Calculated properties

stibnite diantimony trisulfide [Pnma, #62]; PBE+D3 (remark: of the electrons alone, at long wavelengths); refractive index 3.85; birefringence 0.855 [observed: refractive index = 4.46 (stibnite, at 589.3 nm, 293 K), size of the birefringence = 0.22 (stibnite, single crystal, at 656 nm, difference of two measured principal indices)]
seligmannite (PbCuAsS$_3$); r²SCAN+D3 (remark: of the electrons alone, at long wavelengths); refractive index 2.96; birefringence 0.0969